Computed values

According to r2SCAN, Ti<sub>4</sub>ZnGe<sub>7</sub> in I-4m2, no. 119 has a total spin moment of 0.00 μB per formula unit. According to optB86b-vdW, YBiTe3 in R3m has a total spin moment of 0.00 μB per formula unit. At the HSE06 level, Li<sub>6</sub>C<sub>3</sub>Cl<sub>2</sub> in Pbca, no. 61 shows a total spin moment of 0.00 μB per formula unit. According to r2SCAN+rVV10, CsBiZnTe<sub>3</sub> in Cmcm, no. 63 has a total spin moment of 0.00 μB per formula unit. At the r2SCAN level, Dy2Ge3O9 in P-1 (remark: 4f moments left out) shows a total spin moment of 0.00 μB per formula unit. At the LDA level, NaMnBi in P4/nmm, no. 129 shows a total spin moment of 0.00 μB per formula unit. According to PBEsol, Mn<sub>2</sub>CoIn in F-43m, no. 216 (remark: not the ground state) has a total spin moment of 7.72 μB per formula unit. According to r2SCAN+rVV10, Li3W2O7 in Cmc21 (remark: the magnetic order is undecided) has a total spin moment of 0.31 μB per formula unit.